r²SCAN run on Mn3Ga4 intermetallic (C2/m) finished: shear modulus G = 38.7 GPa, Young's modulus (Y) = 99.5 GPa, Poisson's coefficient ν = 0.29, volumetric mass density = 6.78 g cm⁻³, bulk modulus B = 76.9 GPa, Ranganathan–Ostoja-Starzewski anisotropy index = 1.9